{"formula": "triclinic BaHfLa7O24Y7", "sg": "#1", "xc": "DFT (r2SCAN)", "bulk modulus [GPa]": 144}
{"formula": "rhombohedral CoNi2Te2", "sg": "#166", "xc": "DFT (r2SCAN)", "formation energy [eV per atom]": -0.08}
{"formula": "orthorhombic Br4Tl2V", "sg": "#55", "xc": "r2SCAN+U+rVV10", "effective density of valence states at 300 K [per cm³]": 5.4e+19, "distance to the next valence band of its spin [eV]": 0.00, "distance to the valence top of the other spin [eV]": 1.20}
{"formula": "orthorhombic AlCu2Zr2", "sg": "#65", "xc": "DFT (r2SCAN)", "quadrupole coupling size (Cu) [MHz]": 26.4, "highest NQR line (Cu) [MHz]": 13.3, "field gradient Vzz (Al) [×10²¹ V/m²]": 1.98, "field gradient's asymmetry (Al)": 0.03, "quadrupole coupling size (Al) [MHz]": 7.02, "highest NQR line (Al) [MHz]": 2.11}
{"formula": "monoclinic CaMn4O12Y3", "sg": "#6", "xc": "r2SCAN+U", "shear modulus [GPa]": 71.2, "Young's modulus [GPa]": 189, "Poisson ratio": 0.32, "density [g/cm³]": 5.39, "hydrostatic bulk modulus [GPa]": 179, "universal anisotropy index": 0.51}
{"formula": "scheelite-type LuO4V(112)", "case": "O-terminated, with 2 O beneath", "xc": "DFT (r2SCAN)", "filled surface states above valence top [eV]": 0.29, "tensile surface stress averaged over directions [N/m]": 1.0}
{"formula": "orthorhombic O5Sb2Si(100)", "sg": "#36", "xc": "DFT (r2SCAN)", "surface energy [J/m²]": 0.05}
{"formula": "hexagonal MoSe2(0001)/cubic ZnTe(110) stack", "xc": "r2SCAN+rVV10 with HSE06 band edges", "valence offset (film less substrate) [eV]": 0.06, "conduction offset (film less substrate) [eV]": -0.58}
{"formula": "R-3m RbErS2(10-14) on P21/c SrBiO3(010)", "xc": "r2SCAN+rVV10 with HSE06 band edges", "remark": "4f levels left out", "valence offset (film less substrate) [eV]": 0.0868, "conduction offset (film less substrate) [eV]": 2.16}
{"formula": "trigonal I6MnSn2", "sg": "#162", "xc": "r2SCAN+U+rVV10 shifted to the HSE06 gap", "refractive index at 589 nm (across c)": 2.78, "refractive index at 589 nm (along c)": 2.61}
{"formula": "orthorhombic Cl4GaNa", "sg": "#19", "xc": "r2SCAN+rVV10 and r2SCAN", "strongest Raman line [cm-1]": 337, "strongest Raman line percent of area": 40, "strongest Raman line efficiency [×10⁻⁹ per cm per sr]": 150, "total Raman efficiency [×10⁻⁹ per cm per sr]": 360, "mean electronic permittivity": 2.69}
{"formula": "Pt2Se3Te", "sg": "P3m1", "case": "-2% uniaxial strain along [1-100]", "xc": "rVV10", "lowest optical phonon at the zone centre (negative if imaginary) [cm⁻¹]": 32.10}